Computed values

Task: estimate the r²SCAN+U result for triclinic Ba$_{10}$CuZn$_4$W$_5$O$_{30}$ (P$\bar{1}$, #2).
Answer: energy separation between the spin-up and spin-down valence band maxima 0.13 eV and width of the fully spin-polarized energy window above the CBM 1.46 eV